First-principles data

erbium ruthenate pyrochlore, calculated at 600 K by r²SCAN → median mean free path of heat carriers 17 nm, median velocity of the phonons responsible for heat conduction 2.9 km s⁻¹, median lifetime of heat-carrying phonons 6.0 ps
SrAs2O6 (space group P-31m), fluorine-on-oxygen substitution, growth conditions most conducive to defect formation by r2SCAN with HSE06 band edges (remark: further charges may be stable) → formation energy in the +1 charge state with the Fermi level at the valence band maximum -2.34 eV, formation energy in the 0 charge state with the Fermi level at the valence band maximum 2.11 eV, formation energy in the -1 charge state with the Fermi level at the valence band maximum 6.49 eV
BaAu2Al (space group Pnma) by r²SCAN → average Bader volume per Ba atom 26.5 Å^3, average Bader volume per Au atom 32.2 Å^3, average Bader volume per Al atom 9.0 Å^3
LiSc3S4 (space group Cmmm) by r²SCAN → V/N 17.6 Å³ per atom
Pr2Zr2O7 (space group Fd-3m), at 300 K by r²SCAN → lattice thermal conductivity 1.9 W/m·K, lattice thermal conductivity without isotope scattering 1.9 W/m·K, lattice thermal conductivity κL for 100 nm grains 1.5 W/m·K, lattice thermal diffusivity (D_lat) 0.79 mm²/s, ρc_v 2.35 MJ/(m³ K), heat-capacity-weighted relative anharmonic linewidth (% of phonon frequency) 6.9; vs experimental value: thermal conductivity = 1.5 W/(m K)
Bi2Te3 (bismuth telluride) (space group Pnma), freestanding sheet, 1-layer slab by r2SCAN+D3(BJ) → cleavage energy Ecl 0.31 J m-2
LiCuNiF6 (space group P4_2nm) by r2SCAN+U → E above hull 0.0 meV/atom, crystal density 4.30 g/cm³
Rh5Pt (space group P4/mmm) by r²SCAN → ρ0 × λ (∥ c) 4.210 10⁻¹⁶ Ω m²
Ti4RuFe3 (space group I4/mmm), ordering with I4/mmm symmetry, 42% of pairs unlike by PET-OMat-S (machine-learned potential) → ΔEf -0.49 eV/atom
Mg3Rh4Sn (space group P4/mmm) by r²SCAN → computed Eg^SOC 0.00 eV
SrZr(PO4)2 (space group P-1), Zr on Sr's site by HSE06 (remark: further charges may be stable) → trap level Et − Ev (+/2+) 4.10 eV, trap depth Ec − Et (+/2+) 2.00 eV, trap level Et − Ev (0/+) 5.44 eV
CuMoO4 (copper molybdate) (space group Cmcm) by r²SCAN → hole effective mass along the b axis 47 mₑ, hole effective mass along c 48 mₑ
BaSrRhH5 (space group Imm2), -1.2% uniaxial strain along [100] by DD-PBE0 → computed E_gap 0.96 eV
Ti2Sb3S4 (space group P21/m) by r2SCAN+D4 → shear modulus G 14 GPa, elastic modulus (E) 36 GPa
V2SnC MAX phase (space group P6_3/mmc) by r²SCAN → ΔEf -0.39 eV/atom
Ge20Te21Se59 glass by r2SCAN+rVV10 (remark: a learned potential made the glass) → static dielectric constant κ 11.4